Computed values

When NaNb3Cl8 [R-3m] is calculated with DFT (r2SCAN), the Nb–Cl nearest-neighbor distance is 2.45 Å and the Na–Cl nearest-neighbor distance is 2.77 Å. We ran r2SCAN+rVV10 on BaLa3S4 [P63/mmc] and found that its La–S nearest-neighbor distance is 2.93 Å and its Ba–S nearest-neighbor distance is 3.14 Å. We ran DFT (r2SCAN) on TaNbRu2 [P4/mmm] and found that its Ta–Ru nearest-neighbor distance is 2.67 Å and its Nb–Ru nearest-neighbor distance is 2.84 Å. We ran DFT (r2SCAN) on monoclinic RbGd(SO4)2 [P2/c, no. 13] and found that its S–O nearest-neighbor distance is 1.45 Å, its Gd–O nearest-neighbor distance is 2.31 Å and its Rb–O nearest-neighbor distance is 2.99 Å. When hexagonal Hf6GaP2 [P-62m, no. 189] is calculated with DFT (r2SCAN), the Hf–Ga nearest-neighbor distance is 2.63 Å and the Hf–P nearest-neighbor distance is 2.70 Å. When cubic Ba2YbCmO6 [Fm-3m, no. 225] is calculated with DFT (r2SCAN), the minimum Cm–O interatomic distance is 2.15 Å, the Yb–O nearest-neighbor distance is 2.16 Å and the Ba–O nearest-neighbor distance is 3.05 Å. When tetragonal Ag3Br4 [I41/amd, no. 141] is calculated with r2SCAN+rVV10, the Ag–Br nearest-neighbor distance is 2.63 Å. We ran r2SCAN+rVV10 on orthorhombic Rb2NaPbBr5 [Cmc21, no. 36] and found that its Na–Br nearest-neighbor distance is 2.73 Å, its Pb–Br nearest-neighbor distance is 2.95 Å and its Rb–Br nearest-neighbor distance is 3.33 Å.